Simulation summary

| crystal | symmetry | case | method | remark | result |
|---|---|---|---|---|---|
| Pb2OClF | Cmme, no. 67 | at 300 K | r2SCAN | - | cubic-to-harmonic force ratio in percent at classical thermal displacements 20; four-phonon scattering as a percentage of all scattering of heat-carrying phonons 14; percentage contribution of tunneling to thermal conductivity 14 |
| PuSm3Rb4S8 | R-3m, no. 166 | - | HSE06 | 4f levels left out | calculated Eg 2.37 eV |
| amorphous Mg0.6Lu0.4O1.03N0.11/Ge stack | - | - | r2SCAN with hybrid band edges | a learned potential made the glass; this method failed its lab check | conduction band lineup (Mg0.6Lu0.4O1.03N0.11 measured from Ge) 2.326 eV; valence band lineup (Ge measured from Mg0.6Lu0.4O1.03N0.11) 1.612 eV |
| AlRh3Mg2 | Cmmm, no. 65 | - | r2SCAN | - | average volume per atom 14.1 Å3/atom |
| Co20Mn3B6 | Fm-3m, no. 225 | - | r2SCAN | - | nearest-neighbour Co–B distance 2.07 Å; nearest-neighbour Mn–Co distance 2.41 Å |
| AuSc5Sb2 | Pbam, no. 55 | - | r2SCAN | - | DOS(EF) (with SOC) 0.70 per eV per atom |
| BaIn6Bi2 | P4/mmm | - | r2SCAN+rVV10 | - | E_form -0.23 eV per atom |
| Ga2CaP2 | P63/mmc, no. 194 | interstitial hydrogen atom (H_i), in the growth that favours it most | r2SCAN with HSE06 band edges | - | charge-state +1 formation energy (EF at the VB maximum) 1.90 eV; charge-state 0 formation energy (EF at the VB maximum) 1.79 eV; charge-state -1 formation energy (EF at the VB maximum) 1.80 eV |